Calculated properties

| Crystal | Space group | System | Method | Remark | Result |
|---|---|---|---|---|---|
| Ag2CdO4 | I41/a | interstitial Ag | r2SCAN with HSE06 band edges | further charges may be stable | relaxation energy (electron capture at charge +2) 0.20 eV; mean phonon energy (electron capture at charge +2) 34 meV; emission width at 300 K (electron capture at charge +2) 0.26 eV |
| Ag2GaBO4 | I-4 | interstitial O | r2SCAN with HSE06 band edges | further charges may be stable | relaxation energy (hole capture at charge -1) 0.41 eV |